Calculated properties

formula  space group  functional  mean interband ε2 from 800 to 2500 nm
Ga2MoRu3  P4/mmm, tetragonal  DFT-r2SCAN  19
Hf3MgRu2  P4/mmm, tetragonal  DFT-r2SCAN  33
As4Sc2YZr  P2/m, monoclinic  DFT-r2SCAN  7.1
La4PdTe3  Cmmm  r2SCAN+rVV10  17
Cu2HfGa  P63/mmc  DFT-r2SCAN  18
MnS2  Pnnm, orthorhombic  DFT-r2SCAN  26
Nb3Si3V2  P6_3/mcm, hexagonal  DFT-r2SCAN  46
BiGeLa2  Cmcm, orthorhombic  r2SCAN+rVV10  15
Ru5Ta4Zr  P4/mmm, tetragonal  DFT-r2SCAN  35
CSe2Ta2  P-3m1, trigonal  r2SCAN+rVV10  25
In2RuY  Cmcm, orthorhombic  DFT-r2SCAN  29
CHf2P  P6_3/mmc, hexagonal  DFT-r2SCAN  7.3
Ni2RhZn  Cmmm  DFT-r2SCAN  46
AsBaPd  I4_1md, tetragonal  r2SCAN+rVV10  16
ordered ZrAs0.5P0.5  P6_3/mmc, hexagonal  DFT-r2SCAN  34
Ag2Al7Y3  R-3m, rhombohedral  DFT-r2SCAN  27
Ga2MgRh3  P-3m1, trigonal  DFT-r2SCAN  23
Ge2NaPd2  I4/mmm, tetragonal  DFT-r2SCAN  27
HfNi6Sc5  Immm, orthorhombic  DFT-r2SCAN  12
MgPt3Si4Y2  P-4m2, tetragonal  DFT-r2SCAN  25
Ag3Ba2Bi4Zn  P-4m2, tetragonal  r2SCAN+rVV10  16
CaNiSb  Pnma, orthorhombic  DFT-r2SCAN  13
Pt2PdSb  P4/mmm  DFT-r2SCAN  18
Rh4Sn3Te  Pm  DFT-r2SCAN  24
Sr4Pd5ZnP6  Immm  DFT-r2SCAN  19
CoLaP2Ru  I-4m2, tetragonal  DFT-r2SCAN  27
Rh5Ta4Zn  P4/mmm, tetragonal  DFT-r2SCAN  26
Sc6BiAs2P3  C2/m  DFT-r2SCAN  11
CaNSr2  Immm, orthorhombic  r2SCAN+rVV10  6.7
NbNiSi  Pnma  DFT-r2SCAN  29
Ba3P4Pd4  Pmmm, orthorhombic  DFT-r2SCAN  15
MnTiV  Imma, orthorhombic  DFT-r2SCAN  43